DFT results

According to EV93, NbSeS4 in No. 15 has a density of states within about 0.4 eV of the Fermi level of 0.328 states/eV per atom.